[DFT (PBE)] PdIrCo3 [P2/m] (remark: another spin order may be lower): total spin moment per formula unit = 6.03 μB